| Crystal | Space group | Theory | Remark | Result |
|---|---|---|---|---|
| Fe8Nb3Sn | P3m1, No. 156 | r2SCAN meta-GGA | - | unit cell volume (12 atoms) 166.1 Å³; volume per atom 13.84 Å³ |
| Al5CuMo2 | P4/mmm, No. 123 | r2SCAN meta-GGA | - | unit cell volume 115.9 Å³; number of atoms in the cell 8 |
| Ag8AtBiIn8S7Te7 | P1, No. 1 | HSEsol | - | unit-cell volume 926.1 Å³; number of atoms in the cell 32; volume per atom 28.94 Å³ |
| Bi3SbTe6 | Cm, No. 8 | PET-MAD-S 1.6+D3(BJ) (machine-learned potential) | - | cell volume V (20 atoms) 689.9 Å³ |
| C26H28N4O2 | P21/c, No. 14 | HSE06+D3(BJ) | doubtful: the cell isn't fully relaxed | cell volume 1086 Å³; number of atoms in the cell 120 |
| BiO6Sm3 | Ia-3, No. 206 | HSEsol | - | volume of the conventional unit cell 1286 Å³; number of atoms in the cell 80 |
| Sc3B2N5 | I4/mmm | DFT (PBEsol) | - | volume of the unit cell 198.6 Å³; number of formula units Z 2 |
| Ge9Si7 | P3m1, No. 156 | PET-OMAD-S (machine-learned potential) | - | cell volume V 342.4 Å³; number of formula units Z 1; volume per atom 21.40 Å³ |